Computed values

According to DFT (r2SCAN), wurtzite GaSb has a unit-cell volume (4 atoms) of 114.7 Å³ and a volume per atom of 28.67 Å³.
According to rev-vdW-DF2, Ge2As2O5 [P-3m1] has a unit cell volume (Z = 1) of 118.7 Å³.
At the DFT (PBEsol) level, C [C2/m] shows a unit cell volume (12 atoms) of 72.64 Å³.
According to DFT (r2SCAN), CoHfGe2 [P4/nmm] has a volume of the unit cell (Z = 2) of 126.2 Å³.
At the DFT (r2SCAN) level, Ca3SiN [Pm-3m] shows a cell volume of 109.4 Å³ and a number of formula units Z of 1.
At the mBEEF level, CaKAs [P4/nmm] shows a unit cell volume of 203.0 Å³, a number of atoms in the cell of 6 and a volume per atom of 33.83 Å³.
According to DFT (PBE), Mn6Ru2Cu [I4/mmm] has a cell volume of 233.6 Å³ and a number of atoms in the cell of 18.
According to r2SCAN+U, Mn8Sb16O33 [P1] has a volume of the unit cell (Z = 1) of 903.4 Å³.
At the DFT (PBE) level, SnCdAgIr [P21] shows a unit cell volume of 154.1 Å³, a number of formula units Z of 2 and a volume per atom of 19.26 Å³.
According to GAM, BiY2La2Sb [Imma] has a cell volume V of 800.2 Å³ and a number of formula units Z of 4.
According to r2SCAN+U+rVV10, TiMnTlCl6 [Cc] has a cell volume V (Z = 4) of 994.3 Å³.
According to r2SCAN+rVV10, Fr2CuAsS4 [P-1] has a unit cell volume of 461.1 Å³ and a number of formula units Z of 2.
According to PET-OMat-S (machine-learned potential), MnMgSi [P4/nmm] has a unit cell volume of 93.01 Å³ and a number of atoms in the cell of 6.
According to DFT (PBEsol), Cs4TlCl5 [I4] has a cell volume (20 atoms) of 783.7 Å³.
At the DFT (r2SCAN) level, Zn4Ca3Si4 [Immm] shows a conventional cell volume (Z = 2) of 410.5 Å³ and a volume per atom of 18.66 Å³.
At the DFT (PBEsol) level, NbTlK2O4 [I-42m] shows a unit cell volume (16 atoms) of 316.3 Å³ and a volume per atom of 19.77 Å³.